Computed values

Compound  Symmetry  System  Theory  Remark  Result  expt.
MgRb3H5  No. 140  -  DFT (r2SCAN)  -  m_e* (DOS) 1.9 m_e; CB effective density of states at room temperature 6.8e+19 cm^-3; spacing of the two lowest CBs 0.02 eV; effective mass (holes) 1.4 m_e; hole DOS effective mass 1.3 m_e; effective density of states in the valence band at room temperature 3.9e+19 cm^-3  -
CdNa6Cl8  No. 225  vacancy on the Na sublattice  r²SCAN with HSE06 band edges  further charges may be stable  no. of unpaired e⁻ (charge 0) 1; no. of unpaired e⁻ (charge -1) 0.00  -
BeS  No. 186  at a temperature of 300 K  DFT (r2SCAN)  -  Λ_median of heat-carrying phonons 160 nm; median speed of heat-carrying phonons 4.7 km s⁻¹; κ-weighted median phonon relaxation time 31 ps  -
AgYSe2  No. 19  hole-type charge carriers  r²SCAN + spin-orbit coupling  -  largest ratio of power factor to scattering time at room temperature 3.1 ×10¹⁰ W/(m K² s); largest ratio of power factor to scattering time at 600 K 9.0 ×10¹⁰ W/(m K² s); largest ratio of power factor to scattering time at 900 K 19 ×10¹⁰ W/(m K² s)  -
VNaO3  No. 148  -  r²SCAN+rVV10  -  enthalpy of formation -2.49 eV/atom  VNaO3 (monoclinic, C2/c): formation enthalpy = -1145 kJ/mol (298 K)
Mg3Sb2(0001) covered by Gd3BiO3(100)  -  -  r²SCAN+rVV10 with HSE06 band edges  4f levels left out  valence band offset of Gd3BiO3 with respect to Mg3Sb2 0.923 eV; conduction band offset of Gd3BiO3 with respect to Mg3Sb2 1.03 eV  -
MoTi3HfC5  No. 160  -  DFT (PBEsol)  -  enthalpy of formation -0.76 eV/atom  -
Ag3Zn5  Cmmm  (110) surface, ending in half a plane of AgZn over Ag  DFT (r2SCAN)  -  outward relaxation of surface Ag atoms relative to the slab center -0.32 Å; outward relaxation of surface Zn atoms relative to the slab center -0.38 Å  -